DFT results

Compound & Symmetry & Theory & Constant-volume heat capacity (Cv, 50 K) [J/(mol K)] & Constant-volume heat capacity (Cv, 100 K) [J/(mol K)] & Constant-volume heat capacity (Cv, 200 K) [J/(mol K)] & Constant-volume heat capacity (Cv, 298 K) [J/(mol K)] & Constant-volume heat capacity (Cv, 600 K) [J/(mol K)] & Constant-volume heat capacity (Cv, 1000 K) [J/(mol K)] \\
\hline
C24H20BCs & I-42m & r2SCAN+rVV10 & 92 & 161 & 267 & 386 & 690 & 883 \\